{"compound": "tetragonal Zn3Ni12Mn", "space_group": "No. 123", "method": "r2SCAN meta-GGA", "elastic tensor component C11 [GPa]": 247, "elastic tensor component C12 [GPa]": 160, "elastic tensor component C13 [GPa]": 162, "elastic tensor component C33 [GPa]": 241, "elastic tensor component C44 [GPa]": 125, "elastic tensor component C66 [GPa]": 126}
{"compound": "orthorhombic Cs2SiP2", "space_group": "No. 72", "method": "r²SCAN+rVV10", "elastic tensor component C44 [GPa]": 0.3, "elastic tensor component C55 [GPa]": 15.8, "elastic tensor component C66 [GPa]": 2.0}
{"compound": "Zr2W2C3", "space_group": "C2/m", "method": "r2SCAN meta-GGA", "elastic tensor component C44 [GPa]": 135, "elastic tensor component C55 [GPa]": 100, "elastic tensor component C66 [GPa]": 184, "elastic tensor component C15 [GPa]": 39.8, "elastic tensor component C25 [GPa]": -11.0, "elastic tensor component C35 [GPa]": 67.1}
{"compound": "Li2SeO3", "space_group": "P-1", "method": "r²SCAN+rVV10", "elastic tensor component C11 [GPa]": 47.6, "elastic tensor component C12 [GPa]": 37.0, "elastic tensor component C13 [GPa]": 10.5, "elastic tensor component C22 [GPa]": 130, "elastic tensor component C23 [GPa]": 16.1, "elastic tensor component C33 [GPa]": 34.7}
{"compound": "tetragonal In8Mg", "space_group": "No. 139", "method": "r2SCAN meta-GGA", "elastic tensor component C11 [GPa]": 52.6, "elastic tensor component C12 [GPa]": 40.3, "elastic tensor component C13 [GPa]": 39.7, "elastic tensor component C33 [GPa]": 51.5, "elastic tensor component C44 [GPa]": 6.7, "elastic tensor component C66 [GPa]": 4.1}
{"compound": "monoclinic TiPN3", "space_group": "No. 15", "method": "r2SCAN meta-GGA", "elastic tensor component C44 [GPa]": 172, "elastic tensor component C55 [GPa]": 151, "elastic tensor component C66 [GPa]": 137, "elastic tensor component C15 [GPa]": 39.1, "elastic tensor component C25 [GPa]": 3.6, "elastic tensor component C35 [GPa]": -1.7}
{"compound": "orthorhombic lithium manganese phosphate", "space_group": "No. 63", "method": "r²SCAN+U", "elastic tensor component C44 [GPa]": 53.5, "elastic tensor component C55 [GPa]": 49.3, "elastic tensor component C66 [GPa]": 39.5}
{"compound": "triclinic NiCu3F6", "space_group": "No. 2", "method": "r²SCAN+U", "elastic tensor component C45 [GPa]": 4.2, "elastic tensor component C46 [GPa]": 2.6, "elastic tensor component C56 [GPa]": -3.4}
{"compound": "triclinic InTlP2Se6", "space_group": "No. 2", "method": "r²SCAN+rVV10", "elastic tensor component C45 [GPa]": 2.9, "elastic tensor component C46 [GPa]": 1.2, "elastic tensor component C56 [GPa]": -1.3}
{"compound": "VMn2Rh", "space_group": "P4/mmm", "method": "r2SCAN meta-GGA", "elastic tensor component C11 [GPa]": 266, "elastic tensor component C12 [GPa]": 68.8, "elastic tensor component C13 [GPa]": 104, "elastic tensor component C33 [GPa]": 242, "elastic tensor component C44 [GPa]": 109, "elastic tensor component C66 [GPa]": 67.0}
{"compound": "half-Heusler SnPtMn", "method": "r2SCAN meta-GGA", "elastic tensor component C11 [GPa]": 151, "elastic tensor component C12 [GPa]": 97.2, "elastic tensor component C44 [GPa]": 33.5}
{"compound": "monoclinic Zn5Ir2Sr5", "space_group": "No. 12", "method": "r2SCAN meta-GGA", "elastic tensor component C46 [GPa]": 3.3}
{"compound": "monoclinic WNbCaO6", "space_group": "No. 7", "method": "r²SCAN+U", "elastic tensor component C44 [GPa]": 51.4, "elastic tensor component C55 [GPa]": 48.4, "elastic tensor component C66 [GPa]": 171, "elastic tensor component C15 [GPa]": -5.2, "elastic tensor component C25 [GPa]": -2.8, "elastic tensor component C35 [GPa]": -7.6}
{"compound": "tetragonal In8FeSc2", "space_group": "No. 123", "method": "r2SCAN meta-GGA", "elastic tensor component C11 [GPa]": 113, "elastic tensor component C12 [GPa]": 35.7, "elastic tensor component C13 [GPa]": 46.9, "elastic tensor component C33 [GPa]": 112, "elastic tensor component C44 [GPa]": 25.0, "elastic tensor component C66 [GPa]": 31.8}
{"compound": "triclinic Cu3AgF7", "space_group": "No. 2", "method": "r2SCAN meta-GGA", "elastic tensor component C24 [GPa]": 4.4, "elastic tensor component C25 [GPa]": -3.7, "elastic tensor component C26 [GPa]": -26.1, "elastic tensor component C34 [GPa]": 1.7, "elastic tensor component C35 [GPa]": 5.9, "elastic tensor component C36 [GPa]": -13.1}
{"compound": "Sr2La2MgMnO8", "space_group": "C2/m", "method": "r²SCAN+U", "elastic tensor component C11 [GPa]": 248, "elastic tensor component C12 [GPa]": 89.9, "elastic tensor component C13 [GPa]": 90.3, "elastic tensor component C22 [GPa]": 264, "elastic tensor component C23 [GPa]": 69.2, "elastic tensor component C33 [GPa]": 261}
{"compound": "orthorhombic Al2GaLa", "space_group": "No. 40", "method": "r2SCAN meta-GGA", "elastic tensor component C44 [GPa]": 26.2, "elastic tensor component C55 [GPa]": 67.4, "elastic tensor component C66 [GPa]": 57.9}
{"compound": "SnSe3", "space_group": "P21/m", "method": "r²SCAN+rVV10", "elastic tensor component C11 [GPa]": 58.5, "elastic tensor component C12 [GPa]": 5.1, "elastic tensor component C13 [GPa]": -3.2, "elastic tensor component C22 [GPa]": 56.7, "elastic tensor component C23 [GPa]": 21.9, "elastic tensor component C33 [GPa]": 35.0}
{"compound": "hexagonal Bi2IrTi6", "space_group": "No. 189", "method": "r2SCAN meta-GGA", "elastic tensor component C11 [GPa]": 172, "elastic tensor component C12 [GPa]": 106, "elastic tensor component C13 [GPa]": 69.8, "elastic tensor component C33 [GPa]": 150, "elastic tensor component C44 [GPa]": 64.4}
{"compound": "Sc6SnSb5", "space_group": "C2/m", "method": "r²SCAN+rVV10", "elastic tensor component C46 [GPa]": 23.1}
{"compound": "Sr(BF4)2", "space_group": "C2/m", "method": "r2SCAN meta-GGA", "elastic tensor component C44 [GPa]": 11.9, "elastic tensor component C55 [GPa]": 31.3, "elastic tensor component C66 [GPa]": 22.7, "elastic tensor component C15 [GPa]": 15.6, "elastic tensor component C25 [GPa]": -9.3, "elastic tensor component C35 [GPa]": 1.6}
{"compound": "spinel ZnCr2S4", "space_group": "Fd-3m", "method": "r2SCAN meta-GGA", "elastic tensor component C11 [GPa]": 145, "elastic tensor component C12 [GPa]": 72.0, "elastic tensor component C44 [GPa]": 55.9}
{"compound": "Na2C2O4N8·3H2O", "space_group": "C2", "method": "r2SCAN meta-GGA", "elastic tensor component C46 [GPa]": -3.1}
{"compound": "triclinic C4H7N8NaO3", "space_group": "No. 2", "method": "r²SCAN+rVV10", "elastic tensor component C11 [GPa]": 29.5, "elastic tensor component C12 [GPa]": 8.3, "elastic tensor component C13 [GPa]": 10.1, "elastic tensor component C22 [GPa]": 97.4, "elastic tensor component C23 [GPa]": 24.3, "elastic tensor component C33 [GPa]": 65.1}
{"compound": "rock salt scandium nitride", "space_group": "No. 225", "method": "r2SCAN meta-GGA", "elastic tensor component C11 [GPa]": 417, "elastic tensor component C12 [GPa]": 111, "elastic tensor component C44 [GPa]": 180}
{"compound": "orthorhombic scandium monosilicide", "space_group": "No. 63", "method": "r2SCAN meta-GGA", "elastic tensor component C44 [GPa]": 92.7, "elastic tensor component C55 [GPa]": 96.7, "elastic tensor component C66 [GPa]": 70.6}
{"compound": "Rb5Co2O4", "space_group": "P-1", "method": "r2SCAN meta-GGA", "elastic tensor component C45 [GPa]": -0.3, "elastic tensor component C46 [GPa]": -0.5, "elastic tensor component C56 [GPa]": 1.6}
{"compound": "TiRuTe", "space_group": "F-43m", "method": "r2SCAN meta-GGA", "elastic tensor component C11 [GPa]": 241, "elastic tensor component C12 [GPa]": 117, "elastic tensor component C44 [GPa]": 58.0}
{"compound": "monoclinic IrPdTe4", "space_group": "No. 10", "method": "r²SCAN+rVV10", "elastic tensor component C44 [GPa]": 32.6, "elastic tensor component C55 [GPa]": 29.2, "elastic tensor component C66 [GPa]": 25.9, "elastic tensor component C15 [GPa]": 5.8, "elastic tensor component C25 [GPa]": -7.9, "elastic tensor component C35 [GPa]": 24.1}
{"compound": "triclinic C14H11N3S2", "space_group": "No. 2", "method": "r²SCAN+rVV10", "elastic tensor component C24 [GPa]": 2.5, "elastic tensor component C25 [GPa]": 0.6, "elastic tensor component C26 [GPa]": 7.5, "elastic tensor component C34 [GPa]": 6.2, "elastic tensor component C35 [GPa]": -4.3, "elastic tensor component C36 [GPa]": 0.1}
{"compound": "Ag2In2SnS6", "space_group": "C2/m", "method": "r2SCAN meta-GGA", "elastic tensor component C44 [GPa]": 14.8, "elastic tensor component C55 [GPa]": 13.1, "elastic tensor component C66 [GPa]": 35.5, "elastic tensor component C15 [GPa]": -15.6, "elastic tensor component C25 [GPa]": -7.8, "elastic tensor component C35 [GPa]": -25.7}
{"compound": "tetragonal Zn4Ag3Co", "space_group": "No. 123", "method": "r2SCAN meta-GGA", "elastic tensor component C11 [GPa]": 145, "elastic tensor component C12 [GPa]": 91.2, "elastic tensor component C13 [GPa]": 103, "elastic tensor component C33 [GPa]": 121, "elastic tensor component C44 [GPa]": 69.0, "elastic tensor component C66 [GPa]": 62.7}